First-principles data

r²SCAN predicts that a neutral missing calcium atom in CaCuO2 in P4/mmm (Ca-rich) has a formation energy before geometry optimization of 8.71 eV and a net moment change of 0.0 Bohr magnetons.
r2SCAN+rVV10 gives Cr2TaS6 in C2/m a C11 of 45.9 GPa, a C12 of 17.5 GPa, a C13 of 41.0 GPa, a C22 of 139 GPa, a C23 of 17.1 GPa and a C33 of 67.6 GPa.
r²SCAN predicts that Ti2NiPtAl2 in P-6m2 has a Bader partial charge averaged over Ti sites of 1.23 e, a Bader partial charge averaged over Ni sites of -1.89 e, a Bader partial charge averaged over Pt sites of -3.30 e and a Bader partial charge averaged over Al sites of 1.36 e.
HSE06 with spin–orbit coupling gives Bi2OS2 in P4/nmm a relaxation-time-normalized electrical conductivity of the undoped crystal parallel to the a axis at 300 K of 6.4e-05 ×10¹⁸ per Ω m s, a relaxation-time-normalized electrical conductivity of the undoped crystal parallel to the a axis at 600 K of 0.060 ×10¹⁸ per Ω m s and a relaxation-time-normalized electrical conductivity of the undoped crystal parallel to the a axis at 900 K of 0.67 ×10¹⁸ per Ω m s.
r²SCAN gives FeTh2Se5 in C2/c (at 600 K) a lattice thermal conductivity κ_L of an individual 100 nm crystallite along the a axis of 0.68 W/(m K), a lattice thermal conductivity along the b axis within a single 100 nm grain of 0.55 W/(m K) and a lattice thermal conductivity along the c axis within a single 100 nm grain of 0.76 W/(m K).
r²SCAN gives Sc5SbSe4 in C2/m a density of 5.15 g cm⁻³, a decomposition energy (negative if stable) of 41 meV/atom, a cohesion energy of 4.94 eV per atom and a density of states at the Fermi energy of 0.57 per eV per atom.
r²SCAN gives Y3GaS6 in Cmc21 a high-frequency dielectric constant of 5.94, a lowest Γ-point optical vibrational wavenumber of 83 cm^-1, a wavenumber of the highest vibrational mode at the Brillouin zone center with TO–LO splitting of 386 cm^-1 and an average frequency of the IR-active modes of 196 cm^-1.
PBE0 gives an yttrium-on-hafnium substitution adjacent to a scandium-on-hafnium substitution in o-HfO2 in Pca21 (remark: the host may rearrange around Sc_Hf–Y_Hf(0)) a (2−/0) CTL above the VBM of 1.40 eV.